Q: What does DFT (r2SCAN) give for Ni3Sn4 (space group C2/m, no. 12)?
A: The dip position in the reflection spectrum is 460 nm and the R at the reflectance dip is 50 %.

Task: estimate the DFT (r2SCAN) result for Ba2Zn2Al (space group C2/m, no. 12).
Answer: dip position in the reflection spectrum 490 nm and R at the reflectance dip 45 %